Simulation summary

At the r²SCAN+rVV10 with HSE06 band edges level, a tetragonal Fe2B(211)/monoclinic As2Te3(201) stack (remark: this method failed a lab check: a barrier's change between two metals on one substrate) shows an electron Schottky barrier of 0.19 eV and a hole Schottky barrier of 0.47 eV. According to r²SCAN with HSE06 band edges, a Zr2Si/4H-SiC(0001) stack (remark: this method failed its lab check) has an electron Schottky barrier of 1.45 eV and a hole Schottky barrier of 1.68 eV. At the r²SCAN+rVV10 with HSE06 band edges level, a cubic NiAl(111)/orthorhombic Si2N2O(110) stack, coincidence cell 2 (remark: this method failed a lab check: a barrier's change between two metals on one substrate) shows an electron Schottky barrier of 3.51 eV and a hole Schottky barrier of 3.14 eV. At the r²SCAN with HSE06 band edges level, a NbB2/SiGe(001) stack (remark: this method failed its lab check) shows an electron Schottky barrier of 0.73 eV and a hole Schottky barrier of 0.30 eV. At the r²SCAN with HSE06 band edges level, a RhIn/InP(001) stack (remark: this method failed its lab check) shows an electron Schottky barrier of 0.40 eV and a hole Schottky barrier of 0.94 eV. According to r²SCAN+rVV10 with HSE06 band edges, Fm-3m Cu(111) on I41/a BaAu2O4(110) (remark: this method failed a lab check: a barrier's change between two metals on one substrate) has an electron Schottky barrier of 0.598 eV and a hole Schottky barrier of 2.41 eV. At the r²SCAN+rVV10 with HSE06 band edges level, a fcc Pd(111)/orthorhombic BeSiN2(100) stack (remark: this method failed a lab check: a barrier's change between two metals on one substrate) shows an electron Schottky barrier of 4.07 eV and a hole Schottky barrier of 2.43 eV. According to r²SCAN+rVV10 with HSE06 band edges, P42/mnm IrO2(110) on P6322 SrTa4O11(10-12) (remark: this method failed a lab check: a barrier's change between two metals on one substrate) has an electron Schottky barrier of 2.80 eV and a hole Schottky barrier of 2.11 eV.